First-principles data

formula, space group, case, theory, remark, result
YTiNi, P4/nmm, -, r2SCAN meta-GGA, -, principal EFG component V_zz at the Y site -1.18 ×10²¹ V/m²; asymmetry parameter η of the Y EFG tensor 0.00; principal EFG component V_zz at the Ti site 2.64 ×10²¹ V/m²; asymmetry parameter η of the Ti EFG tensor 0.00; Ti quadrupolar coupling constant C_Q (absolute value) 15.8 MHz; highest zero-field quadrupole resonance frequency of the Ti nuclei 3.38 MHz
Y3RhGa3Ge2, P-62m, -, r2SCAN meta-GGA, -, principal EFG component V_zz at the Y site 2.20 ×10²¹ V/m²; asymmetry parameter η of the Y EFG tensor 0.63; principal EFG component V_zz at the Rh site 3.91 ×10²¹ V/m²; asymmetry parameter η of the Rh EFG tensor 0.00; principal EFG component V_zz at the Ga site -9.89 ×10²¹ V/m²; asymmetry parameter η of the Ga EFG tensor 0.20
UBr3F, C2/m, -, r²SCAN+rVV10, -, energy above hull (E_hull) 32 meV per atom; cohesive energy 4.45 eV per atom; calculated density 5.64 g cm⁻³; energy of formation including the spin-orbit interaction -2.179 eV per atom
Sb5Se8, F-43m, -, r²SCAN+rVV10, -, Sb 5s contribution to N(E_F) in states per eV per Sb atom 0.23; Sb 5p contribution to N(E_F) in states per eV per Sb atom 0.11; Se 4p contribution to N(E_F) in states per eV per Se atom 0.44
CoOF, P4_12_12, -, DFT-LDA, not the ground state, magnetic moment per atom 0.7 μB per atom
BaPtAuSn2, P4/nmm, "(001) face, outermost layer a half-occupied layer of Au, subsurface Sn", r2SCAN meta-GGA, -, scalar surface stress ½ Tr f (positive if tensile) -0.6 N/m
hexagonal Mg3BN3, -, -, r2SCAN meta-GGA, -, CBM effective mass 0.36 mₑ
As2Se3, P-3m1, free holes, HSE06 + spin-orbit coupling, -, "Seebeck coefficient (1e+18 cm⁻³ doping, 600 K) 677 uV/K; Seebeck coefficient (1e+19 cm⁻³ doping, 600 K) 481 uV/K; Seebeck coefficient (1e+20 cm⁻³ doping, 600 K) 286 uV/K; Seebeck coefficient (1e+21 cm⁻³ doping, 600 K) 116 uV/K"
PtSe, P4_2/mmc, -, r2SCAN meta-GGA, -, rate of change of the top mode's frequency with pressure 3.4 cm-1/GPa; Grüneisen parameter of the highest-frequency mode 1.29; minimum mode Grüneisen parameter for frequencies at or above 50 cm-1 0.4; incompressibility 110 GPa
Cs4PuF7, C2/m, -, r2SCAN meta-GGA, -, conduction-band density-of-states effective mass 11 mₑ; effective density of states in the conduction band at 300 K 8.9e+20 cm^-3; energy distance to the next-lowest conduction band with the same spin orientation 0.05 eV; E_CBM(opposite spin) − E_CBM 0.50 eV; valence band DOS mass 14 mₑ; effective density of states in the valence band at 300 K 1.4e+21 cm^-3
Hf6AlBi2, P-62m, -, r2SCAN meta-GGA, -, imaginary part of the interband dielectric function at 0.5 eV 23; imaginary part of the interband dielectric function at 0.75 eV 27; imaginary part of the interband dielectric function at 1 eV 35; imaginary part of the interband dielectric function at 1.25 eV 35; imaginary part of the interband dielectric function at 1.5 eV 27; imaginary part of the interband dielectric function at 2 eV 26
chalcostibite CuSbS2, -, free holes, r²SCAN + spin-orbit coupling, "The undoped crystal's own electrons and holes change the coefficient by 10 μV/K or more up to 10¹⁹ per cm³ at 900 K, and the second set's often at heavier doping and lower temperature too. Those values, of which some even have their sign reversed, hang on the gap, and on giving electrons and holes the same relaxation time. r2SCAN usually makes a gap too narrow", "Seebeck coefficient (1e+18 cm⁻³ doping, 300 K) 644 uV/K; Seebeck coefficient (1e+19 cm⁻³ doping, 300 K) 447 uV/K; Seebeck coefficient (1e+20 cm⁻³ doping, 300 K) 254 uV/K; Seebeck coefficient (1e+21 cm⁻³ doping, 300 K) 104 uV/K"